When Sr vacancy in SrNb2O6 (P21/c) (in the growth that favours it most) is calculated with r2SCAN with HSE06 band edges, the formation energy with Fermi level in mid gap is 1.95 eV.
When La on Sr's site in SrCaNF (R3m) (in the growth that favours it most) is calculated with r2SCAN with HSE06 band edges (remark: further charges may be stable), the formation energy with Fermi level in mid gap is -0.33 eV.
We ran r2SCAN with HSE06 band edges on a P$_\text{Si}$ center in SrTiSiO$_5$ (C2/c, no. 15) (defect formation energy minimized over growth conditions) (remark: further charges may be stable) and found that its formation energy with Fermi level in mid gap is -1.11 eV.
When Cl on O's site in CaMg(AsO4)F (C2/c) (site 8f at 0.18 0.44 0.92, in the growth that favours it most) is calculated with r2SCAN with HSE06 band edges, the formation energy with Fermi level in mid gap is 1.66 eV.
We ran r2SCAN with HSE06 band edges on an Au$_\text{i}$ center in germanium (defect formation energy minimized over growth conditions) and found that its formation energy with Fermi level in mid gap is 2.76 eV.
We ran r2SCAN with HSE06 band edges on interstitial Cu in zinc-blende BeS (F-43m) (in the growth that favours it most) (remark: further charges may be stable) and found that its formation energy with Fermi level in mid gap is 2.52 eV.
We ran r2SCAN+rVV10 with HSE06 band edges on a S$_\text{i}$ center in Rb$_2$AgNbS$_4$ (Fddd, no. 70) (defect formation energy minimized over growth conditions) (remark: further charges may be stable) and found that its formation energy with Fermi level in mid gap is 0.78 eV.
We ran r2SCAN+rVV10 with HSE06 band edges on a V$_\text{K}$ center in C$_2$H$_4$K$_2$N$_2$O$_5$ (P2$_1$/c, no. 14) (Wyckoff position 4e at (0.19, 0.74, 0.22), chemical potentials fixed by the host's decomposition products) (remark: further charges may be stable) and found that its formation energy with Fermi level in mid gap is 0.91 eV.